Compound  Symmetry  Case  Method  ΔE vs. competing-phase mixture (PBEsol) [meV atom⁻¹]
Ni4Al  I4/m, no. 87  compare: mixture  PBEsol against the same mixture relaxed again  30
SrNi5P2  Immm, no. 71  compare: mixture  PBEsol against the same mixture relaxed again  8